DFT results

anatase-type stannic oxide by r²SCAN+D3(BJ)-ATM => volume of the conventional unit cell (12 atoms) 162.3 Å³
HfPtS3Se [Cm, monoclinic] by r²SCAN+D3(BJ) => cell volume V (12 atoms) 256.9 Å³, volume per atom 21.41 Å³
Lu6FeBi2 [P-62m, hexagonal] by r²SCAN+rVV10 => volume of the conventional unit cell (9 atoms) 230.4 Å³, volume per atom 25.60 Å³
In3Ga2N3As2 [Imm2, orthorhombic] by PBE => unit-cell volume (Z = 2) 376.9 Å³
ZnTa2O6 [P-31m] by r2SCAN => unit cell volume 104.1 Å³, number of atoms in the cell 9, volume per atom 11.57 Å³
KNa4Cl5 [C2/m, monoclinic] by r²SCAN+rVV10 => unit-cell volume 465.8 Å³, number of formula units Z 2
Zr3Ta2AlC [Fd-3m, cubic] by PBEsol => volume of the unit cell 1967 Å³, number of atoms in the cell 112
Cu6ThO8 [Fm-3m] by r²SCAN+U => unit cell volume (60 atoms) 838.2 Å³
Si2GeN4 [P1, triclinic] by r2SCAN => volume of the unit cell 309.6 Å³, number of atoms in the cell 28
BaSrZnGa [R3m, rhombohedral] by PBEsol => cell volume (hexagonal axes) 422.9 Å³, number of atoms in the cell 12, volume per atom 35.24 Å³
Cd5S4Te [I-4m2, tetragonal] by HSE06 => cell volume V 545.3 Å³, number of formula units Z 2, volume per atom 27.26 Å³
CsBr2 [I4/mmm, tetragonal] by r²SCAN+rVV10 => unit cell volume (12 atoms) 509.2 Å³
HfAsSe [Immm, orthorhombic] by r²SCAN+rVV10 => unit-cell volume (12 atoms) 239.3 Å³
AgCdCO3H [P-6m2, hexagonal] by r2SCAN => conventional cell volume 84.99 Å³, number of atoms in the cell 7
Ti3ZnN [Cmcm] by r2SCAN => unit cell volume (Z = 4) 270.2 Å³
GdBe2 [Fd-3m] by r²SCAN+rVV10 => cell volume V 364.3 Å³, number of formula units Z 8